DFT results

| Compound | Space group | Functional | Remark | Result |
|---|---|---|---|---|
| cubic LiHo₂In | Fm-3m | r²SCAN | 4f moments left out | magnetic moment 0.2 μB/formula unit |
| Cr2AlN | P63/mmc | GGA-PBEsol | another spin order may be lower | total magnetic moment 0.58 μB per formula unit |
| wurtzite CrSe | - | GGA-PBE | another spin order may be lower | net magnetic moment 4.0 μB/formula unit |
| BaHo2PdO5 | P4/mbm | r²SCAN | other calculations of this phase find no net moment | total magnetization 8.00 μB per formula unit |
| orthorhombic MnFe₂PtNi₈ | Pmm2 | LDA | another spin order may be lower | total magnetization 13.86 μB per formula unit |
| CuNiTi2F11 | C2/m | PBE+U | another spin order may be lower | magnetic moment per formula unit 2.00 μB |
| orthorhombic LaTiAl₂O₆ | Imm2 | GGA-PBEsol | another spin order may be lower | magnetic moment per formula unit 1.0 μB |
| hexagonal Ni₇Ag₂ | P-62m | GGA-PBEsol | another spin order may be lower | net moment per formula unit 4.03 μB |
| orthorhombic Rb₂MgO₂ | Ibam | r2SCAN+rVV10 | - | net magnetic moment per f.u. 0.00 Bohr magnetons |
| trigonal Sr₃NiNb₂O₉ | P-3m1 | optB88-vdW | other calculations of this phase find no net moment | net moment per formula unit 2.00 μB |
| monoclinic La₃Ru₂Sn₃ | C2/m | r²SCAN | - | total magnetic moment per formula unit 0.00 μB |
| trigonal K₃Bi₂Br₉ | P321 | r2SCAN+rVV10 | - | net moment per formula unit 0.00 μB |
| cubic CsOsCl₆ | F-43m | r2SCAN+rVV10 | - | magnetic moment 0.00 μB/formula unit |
| LiPtH3 | Pm-3m | GGA-PBEsol | - | total magnetic moment 0.00 μB/formula unit |
| Fe2MnPt | P-6m2 | r²SCAN | another spin order may be lower | total spin moment 9.87 μB per formula unit |
| Sc3Zr6Ga2Ge6Te | P-4m2 | r2SCAN+rVV10 | - | net moment 0.00 μB/formula unit |
| CaHfFe4 | F-43m | GGA-PBEsol | another spin order may be lower | total spin moment 5.46 μB per formula unit |
| tetragonal AuBi₂ | I4/mmm | r2SCAN+rVV10 | - | total magnetic moment per formula unit 0.00 μB |
| hexagonal MnCoGe | P6₃/mmc | WC | - | magnetic moment 2.89 μB per formula unit |
| rhombohedral Li₄CaEuSi₂ | R-3m | r2SCAN+rVV10 | - | total magnetization 7.01 μB per formula unit |
| tetragonal LiOH | I-42d | r²SCAN | - | net magnetic moment 0.00 μB/formula unit |
| monoclinic AgRuS₃ | P2₁/c | r2SCAN+rVV10 | - | total magnetic moment per formula unit 0.00 μB |
| KAu8Ga14 | P-3m1 | r²SCAN | - | total spin moment 0.00 μB/formula unit |
| tetragonal BaMg₂Pb₂ | I4/mmm | r²SCAN | - | total spin moment 0.00 μB per formula unit |